Q: What does HSE06 hybrid DFT give for monoclinic MoTi4Se8 (space group C2/m)?
A: The theoretical electronic band gap is 0.00 eV.